Formula; Space group; Theory; Remark; Result
Hf6CSb; R-3; r²SCAN+SOC; doubtful: it includes the strain energy of another functional's geometry; formation energy from the elements -0.42 eV per atom
Ag2Cu3F8; C2/m; DFT-r2SCAN; -; elastic tensor component C46 -3.6 GPa
C4H12N2NiO6S2; P2_1/c; r²SCAN+rVV10 shifted to the HSE06 gap; -; "direct absorption edge (α = 1 μm⁻¹) 6.12 eV; computed blueshift of the absorption onset from the bandgap 0.99 eV; direct absorption edge (α = 10 μm⁻¹) 6.97 eV; α_dir(589 nm) 0.00 per μm; photovoltaic efficiency limit of a 0.5 μm film from direct optical transitions 0.0 %"
InO6Sc3; P-3m1; SevenNet-l3i5 (machine-learned potential); -; lowest optical phonon frequency at Γ (imaginary shown as negative) 73.24 1/cm
CaInIr; Pnma; vdW-DF-cx; -; computed band gap 0.00 eV
CuP3Sr2Zn2; P6_3/mmc; DFT-r2SCAN; -; "Bader volume averaged over Sr sites 18.3 Å3; Bader volume averaged over Cu sites 16.6 Å3; Bader volume averaged over Zn sites 14.5 Å3; Bader volume averaged over P sites 27.4 Å3"
AgLuTe2; R-3m; DFT-HSE06; -; volume per atom 28.6 Å³/atom
Cu3GeMg2; P6_3/mmc; DFT-r2SCAN; -; "Bader volume averaged over Mg sites 6.0 Å3; Bader volume averaged over Cu sites 17.6 Å3; Bader volume averaged over Ge sites 22.1 Å3"